Rb<sub>3</sub>NiO<sub>2</sub> (space group P4<sub>2</sub>/mnm) / HSE06 / computed least direct gap: 2.80 eV
Zn<sub>3</sub>SeS<sub>2</sub> (space group Cc) / HSE06 / computed least direct gap: 2.99 eV / computed band gap with spin-orbit coupling: 2.94 eV
C<sub>3</sub>H<sub>4</sub>LiN<sub>7</sub>O (space group P-1) / GW (G₀W₀@r²SCAN) / computed least direct gap: 7.47 eV / quasiparticle weight at valence top: 0.81 / quasiparticle weight at conduction bottom: 0.82
Gd<sub>4</sub>Si<sub>2</sub>O<sub>7</sub>Se<sub>3</sub> (space group I4<sub>1</sub>/amd) / HSE06 / computed least direct gap: 3.07 eV
ordered Ga<sub>0.5</sub>Al<sub>0.5</sub>S (space group C2/c) / HSE06 / computed least direct gap: 2.35 eV / computed band gap with spin-orbit coupling: 2.27 eV
BiGeTe3 (space group R-3) / HSE06 / computed least direct gap: 0.83 eV
Rb<sub>5</sub>GdCr<sub>4</sub>O<sub>16</sub> (space group P2/m) / HSE06 / computed least direct gap: 3.94 eV
Bi<sub>2</sub>NiO<sub>6</sub> (space group P4<sub>2</sub>/mnm) / HSE06 / computed least direct gap: 0.49 eV